Computed values

We ran r²SCAN+rVV10 on hexagonal LaTlSe2 [#194] and found that its Tl 6s orbital occupancy per atom is 1.9, its centroid of the occupied Tl 6s PDOS (E_VBM = 0) is -4.44 eV, its Tl 6p orbital occupancy per atom is 0.9, its La 5d orbital occupancy per atom is 1.8, its La 4f orbital occupancy per atom is 0.2 and its centroid of the occupied La 4f PDOS (E_VBM = 0) is -1.37 eV.